Task: estimate the r2SCAN result for AcGaAlH (P3m1).
Answer: unit cell volume (Z = 1) 79.64 Å³

Q: What does MACE-MPA-0 (machine-learned potential) give for Zn9Zr2Y (R-3m)?
A: The cell volume V (hexagonal axes) is 609.8 Å³ and the number of atoms in the cell is 36.

Task: estimate the r2SCAN result for Al3Au3Co2 (P4/mmm).
Answer: unit cell volume (Z = 1) 112.6 Å³

Q: What does r2SCAN give for AgHf (P4/nmm)?
A: The unit cell volume is 78.84 Å³ and the number of atoms in the cell is 4.

Q: What does r2SCAN give for ScY3O6 (R3)?
A: The unit cell volume (hexagonal axes) is 412.5 Å³ and the number of atoms in the cell is 30.

Q: What does rVV10 give for Al2PtTa4Nb (Pm)?
A: The unit cell volume is 138.7 Å³ and the number of formula units Z is 1.

Q: What does HSE06+D3 give for gold(I) sulfide (Pn-3m)?
A: The conventional cell volume (6 atoms) is 143.5 Å³ and the volume per atom is 23.92 Å³.

Q: What does PET-OMat-S (machine-learned potential) give for BiPdGd (P4/nmm)?
A: The unit cell volume is 166.2 Å³ and the number of formula units Z is 2.